{"formula": "Zr2Ta3Ge4", "sg": "P2_1/c", "xc": "r²SCAN", "shear modulus μ [GPa]": 101, "modulus of elasticity [GPa]": 253, "Poisson's ratio (μ)": 0.26, "ρ [g/cm3]": 10.8, "hydrostatic bulk modulus [GPa]": 174, "universal anisotropy factor AU": 0.10}
{"formula": "C18H6Br2N2O2", "sg": "P2_1/c", "xc": "r2SCAN + SOC", "valence-band spin-splitting energy [meV]": 0.00, "spin-splitting parameter α of the valence band [eV Å]": 0.00, "conduction-band spin splitting [meV]": 0.00, "linear spin-splitting coefficient of the conduction band [eV Å]": 0.00}
{"formula": "macedonite (lead titanate)", "case": "interstitial chromium (Cr_i)", "xc": "HSE", "remark": "further charges may be stable", "charge-state transition level (+3/+6) referenced to the VBM [eV]": 0.19, "charge-state transition level (+3/+6) under the CBM [eV]": 2.93, "charge-state transition level (+2/+3) referenced to the VBM [eV]": 0.76, "charge-state transition level (+2/+3) under the CBM [eV]": 2.36}
{"formula": "Mg14NiBi", "sg": "P-6m2", "xc": "r²SCAN", "average Bader volume per Mg atom [Å^3]": 12.8, "average Bader volume per Ni atom [Å^3]": 48.3, "average Bader volume per Bi atom [Å^3]": 51.0}
{"formula": "RbAcPdO3", "sg": "C2/m", "xc": "r²SCAN", "electron effective mass m* [m₀]": 0.47}
{"formula": "GaAl3N4", "sg": "P-43m", "xc": "r²SCAN", "conduction-band Fröhlich electron–phonon coupling constant": 0.771, "electron polaron binding energy [meV]": 82, "e⁻ polaron eff. mass [m₀]": 0.51, "Fröhlich α (holes)": 1.87, "polaron binding energy for holes [meV]": 203, "polaronic hole mass [m₀]": 2.3}
{"formula": "CaCoN3", "sg": "C2/m", "xc": "r²SCAN", "electron effective mass m* [m₀]": 8.50}
{"formula": "Ca4Ru2O9", "sg": "P2_1/c", "xc": "r²SCAN", "C11 [GPa]": 205, "C12 [GPa]": 111, "C13 [GPa]": 98.5, "C22 [GPa]": 253, "C23 [GPa]": 98.0, "C33 [GPa]": 228}
{"formula": "CaYPd2In4", "sg": "Amm2", "xc": "r²SCAN", "partial DOS of Ca 3d states at EF per eV and Ca atom": 0.32, "partial DOS of Y 4d states at EF per eV and Y atom": 0.77, "partial DOS of Pd 4d states at EF per eV and Pd atom": 0.15, "partial DOS of In 5s states at EF per eV and In atom": 0.055, "partial DOS of In 5p states at EF per eV and In atom": 0.40}
{"formula": "CuMoO4-III", "sg": "P-1", "case": "-3% biaxial strain in the (010) plane", "xc": "GGA-PBEsol", "remark": "not the ground state; doubtful; without LO-TO splitting", "highest optical phonon frequency at Γ [cm^-1]": 851}
{"formula": "Sm3AgSiS7", "sg": "P6_3", "case": "temperature: 600 K", "xc": "r²SCAN", "median speed of heat-carrying phonons along the lowest-κ direction [km s⁻¹]": 1.8, "median τ of heat-carrying phonons along the direction of lowest κ [ps]": 6.6}
{"formula": "TiTa2Sb", "sg": "P4_2/mmc", "xc": "GGA-PBEsol", "min. optical phonon freq. at Γ (imag. as negative) [cm^-1]": 72.35}